Computed values

According to r2SCAN+rVV10, La3RhTe2 (I4/mmm) has an interband ε2 (3 eV) of 9.4 and an interband ε2 (5 eV) of 11.

At the r2SCAN+rVV10 level, ScSAt (Pmmn) shows an energy above hull of 0.0 meV/atom, a density of 5.16 g/cm³ and a formation energy with spin-orbit coupling of -1.694 eV/atom.

At the r2SCAN with spin–orbit coupling level, ZrAl3-type Pd3In (remark: The undoped crystal's own electrons and holes change the coefficient by 10 μV/K or more up to 10²¹ per cm³ at 300 K, up to 10²¹ at 600 K and up to 10²¹ at 900 K, and the second set's often at heavier doping and lower temperature too. Those values, of which some even have their sign reversed, hang on the overlap, and on giving electrons and holes the same relaxation time) shows a undoped Seebeck coefficient (a, 300 K) of 4 μV/K, a undoped Seebeck coefficient (a, 600 K) of 1 μV/K, a undoped Seebeck coefficient (a, 900 K) of -8 μV/K, a undoped Seebeck coefficient (c, 300 K) of 7 μV/K, a undoped Seebeck coefficient (c, 600 K) of 0 μV/K and a undoped Seebeck coefficient (c, 900 K) of -22 μV/K.

At the r2SCAN with spin–orbit coupling level, Hg2ZnS3 (P3m1) (remark: The undoped crystal's own electrons and holes change the coefficient by 10 μV/K or more up to 10¹⁹ per cm³ at 600 K and up to 10¹⁹ at 900 K, and the second set's often at heavier doping and lower temperature too. Those values, of which some even have their sign reversed, hang on the gap, and on giving electrons and holes the same relaxation time. r2SCAN usually makes a gap too narrow. HSE06 gives these bands a gap of 0.97 eV) shows a undoped carriers of each sign (300 K) of 4.6e+15 per cm³, a undoped carriers of each sign (600 K) of 4.6e+17 per cm³ and a undoped carriers of each sign (900 K) of 2.8e+18 per cm³.

According to r2SCAN with HSE06 band edges, a Mg self-interstitial in MgHf2O5 (Cmcm) (growth conditions giving the lowest defect formation energy) (remark: further charges may be stable) has a formation energy with Fermi level in mid gap of -1.67 eV.

At the HSE level, IrNiIn4 (P4/mmm) shows a lowest optical phonon at the zone centre (negative if imaginary) of 83.59 cm⁻¹.

At the r²SCAN level, Pt5SiBi (P4/mmm) shows an energy of formation of -0.35 eV/atom.

According to GGA-PBEsol, Zr5W4 (I4/mmm) has a density of states within about 0.2 eV of the Fermi level of 1.108 states/eV per atom.

According to PBEsol+DMFT, LiCo2SbSe4 (I-42m) (-1.5% biaxial strain parallel to (001)) has a largest lasting moment of a d shell in the paramagnet of 1.188 μB, a largest instantaneous moment of a d shell of 1.756 μB and a mass enhancement of the quasiparticles of 2.826.

At the HSE level, V3W5 (Im-3m) shows a density of states within about 0.2 eV of the Fermi level of 0.377 states/eV per atom.

According to r²SCAN, VMnFeGa (F-43m) has a density of 7.22 g/cm³.

According to r2SCAN+rVV10, Ag3VSe2S2 (Cmm2) has a mean electron mass of 5.50 m_e.

At the r2SCANh level, In7Ga24TiN32 (P-43m) shows a net moment of 0.00 μB/atom.

According to r²SCAN, YAu3Ga3 (P2_1/m) has a bulk modulus of 104 GPa.

According to r2SCAN+rVV10, Mg2IrGa (P6_3/mmc) has a bulk modulus of 107 GPa.

According to HSE, Ta on Hf's site next to Y on Hf's site in HfO2 (Pca21) (remark: some electrons of Ta_Hf–Y_Hf(-4) may be the host's own; some electrons of Ta_Hf(-3) may be the host's own) has a binding energy (positive if they attract) (Ta_Hf(-3) + Y_Hf(-1) → Ta_Hf–Y_Hf(-4)) of -0.25 eV.

At the r²SCAN level, Ti4CuGa5 (P4/m) shows a reflectance (450 nm) of 49 %, a reflectance (550 nm) of 50 %, a reflectance (633 nm) of 52 % and a reflectance (650 nm) of 52 %.

According to r2SCAN+U, SrGeMoO5 (C2/c) (remark: elastically unstable) has an elastic constant (C46) of 18.4 GPa.

According to r²SCAN, LaZnSi2 (I41/amd) has an electrons per atom (filled shells, Si 3p) of 3.0 and a band centre from the Fermi level (filled shells, Si 3p) of -3.74 eV.

At the MACE-MPA-0 (machine-learned potential) level, Cu2GeS2Se (Imm2) (-1% biaxial strain in the (001) plane) (remark: without LO-TO splitting) shows a top optical phonon of 333 cm-1.

At the r²SCAN level, SrMg2Ni2 (I4/mmm) shows a mean Bader basin volume (Sr) of 19.4 Å³, a mean Bader basin volume (Mg) of 8.3 Å³ and a mean Bader basin volume (Ni) of 32.5 Å³.

According to r2SCAN+rVV10 with HSE06 band edges, Pr substituting for Cd in Ag2CdGeTe3Se (Cm) (growth conditions giving the lowest defect formation energy) has a formation energy with Fermi level in mid gap of 1.64 eV.

At the r²SCAN level, SrMg6Au4 (P-6m2) shows an interband ε2 (3 eV) of 5.5 and an interband ε2 (5 eV) of 3.7.

At the r2SCAN with spin–orbit coupling level, TeSO4 (Ima2) shows a valence spin splitting of 10 meV and a conduction spin splitting of 160 meV.